Compound & Symmetry & Theory & Electron work function [eV] \\
\hline
Tb2Ir2Hg(0 0 1) surface & C2/c & DFT-r2SCAN & 3.26 \\